DFT results

Task: estimate the DFT (r2SCAN) result for ThCr2Si2-type RbCo2Se2 in I4/mmm.
Answer: B0 41 GPa

Task: estimate the DFT (r2SCAN) result for MgPd₅Ag₂ in I4/mmm, No. 139.
Answer: second-order elastic constant C11 173 GPa, second-order elastic constant C12 128 GPa, second-order elastic constant C13 123 GPa, second-order elastic constant C33 176 GPa, second-order elastic constant C44 69.7 GPa and second-order elastic constant C66 66.9 GPa

Q: What does r2SCAN+rVV10 give for I4/mmm Ba2ZrS4(001) on P-43m Cu3TaSe4(100)?
A: The smallest cross-interface atomic separation is 2.16 angstrom.

Q: What does hybrid DFT (HSE06) give for Ag₂MgSnTe₄ in I-42m, No. 121?
A: The theoretical direct band gap is 0.84 eV, the bandgap calculated with spin–orbit coupling (SOC) is 0.61 eV and the theoretical smallest same-k valence-to-conduction gap with SOC is 0.61 eV.